First-principles data

crystal & symmetry & functional & remark & mixing enthalpy with respect to I4/mmm Na$_{2}$AgCl$_{3}$ and I4/mmm Na$_{2}$AgBr$_{3}$ [meV atom⁻¹] \\
\hline
Na$_{4}$Ag$_{2}$BrCl$_{5}$ & Cmmm & HSE06 hybrid DFT & doubtful: it includes the strain energy of another functional's geometry & -3.846 \\